First-principles data

We ran r2SCAN on Cr2RuTa3 [No. 123] and found that its ΔH_f is -0.17 eV/atom.
When LaMg2P2 [No. 164] is calculated with PBEsol, the ΔH_f is -1.00 eV/atom.
When CaSn2Te3 [No. 71] is calculated with r²SCAN+rVV10, the ΔH_f is -0.80 eV/atom.
We ran r2SCAN on Zn2SeS [R3m] and found that its ΔH_f is -0.90 eV/atom.
When monoclinic NiP2 [C2/c] is calculated with r2SCAN, the ΔH_f is -0.41 eV/atom. Measurements on it find a formation enthalpy of -40 kcal/mol (298 K).
When FrAm2Ta3O10 [P4/mmm] is calculated with r2SCAN, the ΔH_f is -3.08 eV/atom.
When scheelite-type CaMoO4 is calculated with revTPSS, the ΔH_f is -2.50 eV/atom. Experimentally, it has a formation enthalpy of -372.3 kcal/mol, or -2.691 eV/atom (298 K).
When CaB2S4 [Cccm] is calculated with SevenNet-0 (machine-learned potential), the ΔH_f is -0.93 eV/atom.
We ran r2SCAN on Au8Sc [No. 139] and found that its ΔH_f is -0.27 eV/atom.
When Al2InO6Ti [No. 162] is calculated with r²SCAN+U, the ΔH_f is -2.70 eV/atom.
When AuBaCdGe2 [No. 119] is calculated with TM (remark: doubtful: it includes the strain energy of another functional's geometry), the ΔH_f is -0.46 eV/atom.
We ran r2SCAN on AlCCrV [No. 160] and found that its ΔH_f is -0.33 eV/atom.
When AuCs2H6In [No. 8] is calculated with r2SCAN, the ΔH_f is -0.20 eV/atom.
When Ba3MoNb2O9 [No. 164] is calculated with r²SCAN+U, the ΔH_f is -3.09 eV/atom.
When Ba2NpS6Sn [No. 14] is calculated with r²SCAN+rVV10, the ΔH_f is -1.73 eV/atom.
When CdPu3Rb4S8 [No. 166] is calculated with r²SCAN+rVV10, the ΔH_f is -1.71 eV/atom.
When AlCa2Cu3Ge4 [No. 115] is calculated with r2SCAN, the ΔH_f is -0.42 eV/atom.
When AuHfTi2 [No. 123] is calculated with MS-B86bl, the ΔH_f is -0.29 eV/atom.
We ran r²SCAN+rVV10 on Cl4GeTl2 [No. 139] and found that its ΔH_f is -1.07 eV/atom.
We ran HSE06 on Li4(BH4)(NH2)3 [I213] and found that its ΔH_f is -0.48 eV/atom.
When MoRhTaTi [No. 216] is calculated with PBEsol, the ΔH_f is -0.47 eV/atom.
When ErNiSb [No. 194] is calculated with r2SCAN, the ΔH_f is -0.88 eV/atom.
When Sr2Pt3CuSn4 [P-4m2] is calculated with r2SCAN, the ΔH_f is -0.74 eV/atom.
When shcherbinaite (O5V2) is calculated with r²SCAN+D3(BJ), the ΔH_f is -2.45 eV/atom. As measured, it has a formation enthalpy of -373 kcal/mol, or -2.31 eV/atom (298 K).
When CaS2C2O6Br6 [R-3] is calculated with SOGGA (remark: doubtful: it includes the strain energy of another functional's geometry), the ΔH_f is -0.97 eV/atom.
We ran HSE06 on HfPd2Zr [No. 47] and found that its ΔH_f is -0.70 eV/atom.
When PS4Tl3 [No. 62] is calculated with HSE06, the ΔH_f is -0.48 eV/atom.
We ran revPBE+D3 on CuFeSe2 [No. 111] (remark: D3 may have made this false) and found that its ΔH_f is -0.22 eV/atom.
We ran HSE06 on olivine-type ErGeNaO4 and found that its ΔH_f is -2.58 eV/atom.
When CoCr4Rh [No. 216] (superlattice with a 1 + 1 repeat) is calculated with r2SCAN, the ΔH_f is 0.35 eV/atom.
When CdHgMgTe4Zn [No. 6] is calculated with r²SCAN+D3(BJ), the ΔH_f is -0.55 eV/atom.
When ScAl5N5 [P3m1] is calculated with r2SCAN, the ΔH_f is -1.54 eV/atom.